We ran r2SCAN+U on CrF8Na2Tl (space group Cmmm) and found that its electrons per atom (filled shells, F 2p) is 5.6 and its band centre from the valence band top (filled shells, F 2p) is -3.57 eV.